* YRu2P2 [#139], applied [100]–[001] shear of +3.38%: HSEsol lowest optical phonon at the zone centre (negative if imaginary) 108.8 cm⁻¹
* MgHg2Zn2Te5 [I-4m2]: PET-MAD-S 1.6 (machine-learned potential) lowest optical phonon at the zone centre (negative if imaginary) 21.79 cm⁻¹
* LaAl2Ge2 [#164]: SevenNet-0 (machine-learned potential) lowest optical phonon at the zone centre (negative if imaginary) 70.01 cm⁻¹
* ZrAgGa2 [#123], under 3 GPa pressure: HSE lowest optical phonon at the zone centre (negative if imaginary) 98.45 cm⁻¹